DFT results

With the study of a defect in DD-RSH-CAM (with r2SCAN+rVV10's lattice and size correction), we obtain for a Va$_{\mathrm{Se}}$ center in Li$_{3}$In$_{3}$GeTe$_{4}$Se$_{4}$ (space group P$\bar{4}$) a defect's donor level by DD-RSH-CAM, below the conduction-band bottom of 2.30 eV, a defect's acceptor level by DD-RSH-CAM, above the valence-band top of 2.29 eV and a distance of the anion vacancy's deepest level from a band edge, by DD-RSH-CAM of 0.89 eV. With a hydrogen-like model (on r2SCAN's band mass), we obtain for Sn vacancy in Ca6Sn2O (space group Fm-3m) (remark: a hydrogen-like estimate) a defect's donor level by DD-RSH-CAM, below the conduction-band bottom of 0.00 eV and a defect's deepest level by DD-RSH-CAM, from the nearer band edge of 0.01 eV. With the study of a defect in DD-RSH-CAM (with r2SCAN+rVV10's lattice and size correction), we obtain for Cu on Mg's site in Mg3Se2S (space group Cc) a defect's donor level by DD-RSH-CAM, below the conduction-band bottom of 4.18 eV, a defect's acceptor level by DD-RSH-CAM, above the valence-band top of 3.02 eV and a defect's deepest level by DD-RSH-CAM, from the nearer band edge of 1.78 eV.